Simulation summary

## CrF<sub>7</sub>Li<sub>4</sub> (space group F-43m, #216)
PBE+U results
unit cell volume: 587.0 Å³
number of atoms in the cell: 48
volume per atom: 12.23 Å³

## Ca<sub>3</sub>O<sub>5</sub>Zr (space group Cmcm, #63)
r2SCAN results
unit cell volume (36 atoms): 490.0 Å³

## S<sub>4</sub>Se<sub>2</sub>Sn<sub>3</sub> (space group P3m1, #156)
r²SCAN+D3(BJ) results
cell volume V (9 atoms): 216.7 Å³

## MoO<sub>5</sub>Tl<sub>4</sub> (space group I-4, #82)
r2SCAN results
volume of the conventional unit cell (Z = 2): 489.8 Å³

## Cl<sub>2</sub>MgTl<sub>2</sub> (space group P-3m1, #164)
r²SCAN+rVV10 results
unit-cell volume: 134.2 Å³
number of formula units Z: 1

## CrMo<sub>7</sub>N<sub>8</sub> (space group P3m1, #156)
SevenNet-l3i5 (machine-learned potential) results
conventional cell volume (Z = 1): 160.5 Å³

## As (space group Pm-3m, #221)
PBE results
unit cell volume (1 atom): 20.43 Å³
volume per atom: 20.43 Å³

## As<sub>2</sub>Be<sub>6</sub>Se<sub>3</sub> (space group I-4m2, #119)
r²SCAN+rVV10 results
unit cell volume (Z = 2): 350.9 Å³

## Na<sub>2</sub>S (space group P6<sub>3</sub>/mmc, #194)
PBEsol+D3(BJ) results
cell volume V (Z = 2): 110.6 Å³
volume per atom: 18.43 Å³

## O<sub>2</sub>Si (space group Ima2, #46)
PBEsol results
unit cell volume (24 atoms): 433.7 Å³
volume per atom: 18.07 Å³

## Ag<sub>3</sub>AuLi<sub>4</sub>S<sub>4</sub> (space group C2/m, #12)
r2SCAN results
unit cell volume: 457.5 Å³
number of atoms in the cell: 24

## Au<sub>2</sub>Si<sub>2</sub>Th (space group I4/mmm, #139)
r²SCAN+rVV10 results
unit cell volume: 189.6 Å³
number of atoms in the cell: 10

## BiEu<sub>4</sub>OSb (space group I4mm, #107)
r²SCAN+rVV10 results
volume of the unit cell: 399.6 Å³
number of formula units Z: 2

## Ba<sub>4</sub>KNb<sub>4</sub>O<sub>24</sub>Rb<sub>3</sub>Ti<sub>4</sub> (space group Cm, #8)
r2SCAN results
unit cell volume: 1063 Å³
number of formula units Z: 2

## BeO (space group P42/mnm)
r2SCAN results
unit cell volume (Z = 4): 57.12 Å³

## BiSeI (space group P21/m)
rev-vdW-DF2 results
unit cell volume: 213.7 Å³
number of formula units Z: 2

## B<sub>3</sub>CrV (space group Cmcm, #63)
r2SCAN results
unit cell volume (Z = 4): 159.6 Å³
volume per atom: 7.980 Å³

## CoNiPt<sub>2</sub>Si<sub>2</sub> (space group R3m, #160)
r2SCAN results
unit cell volume (hexagonal axes, Z = 3): 245.5 Å³

## C15 Bi<sub>2</sub>K
TPSS results
cell volume (24 atoms): 877.2 Å³
volume per atom: 36.55 Å³

## hexagonal BOs
PBEsol results
volume of the unit cell (Z = 1): 20.53 Å³

## In3AlSe4 (space group I-42m)
PET-OMat-S (machine-learned potential) results
volume of the conventional unit cell: 446.0 Å³
number of atoms in the cell: 16

## Fe2GeO4 (space group Fd-3m)
HSE06 results
volume of the conventional unit cell: 597.0 Å³
number of formula units Z: 8

## beta-O<sub>7</sub>P<sub>2</sub>Sn<sub>2</sub> (space group P-1, #2)
r2SCAN results
unit cell volume (Z = 4): 691.2 Å³

## CoGeMnV (space group P4mm, #99)
TM results
cell volume (Z = 1): 46.63 Å³
volume per atom: 11.66 Å³